Calculated properties

With r2SCAN, we obtain for Si2GeSn (Fmm2) a unit cell volume (16 atoms) of 406.9 Å³.

Calculations on GeLi2S2Se2Sr (C2, #5) with PBEsol yield a unit cell volume of 351.0 Å³ and a number of formula units Z of 2.

Calculations on Cs2Mg2O7Si2 (P-31m, #162) with LAK yield a unit cell volume (Z = 1) of 171.4 Å³.

Calculations on ClI5Rb2Zr (I4mm, #107) with r2SCAN yield a unit cell volume of 765.5 Å³ and a number of atoms in the cell of 18.

Calculations on Ag2Pd (I4/mmm, #139) with PET-OMAD-S (machine-learned potential) yield a unit cell volume of 95.08 Å³ and a number of formula units Z of 2.

With SevenNet-l3i5 (machine-learned potential), we obtain for HfZrO4 (R-3m) a unit cell volume (hexagonal axes, 18 atoms) of 200.5 Å³ and a volume per atom of 11.14 Å³.

With r2SCAN, we obtain for S2Sc2Te (Immm, #71) a unit cell volume (Z = 2) of 251.8 Å³.

Calculations on Mg6S2Se3Te (C2, #5) with PBEsol yield a unit cell volume (Z = 2) of 621.6 Å³ and a volume per atom of 25.90 Å³.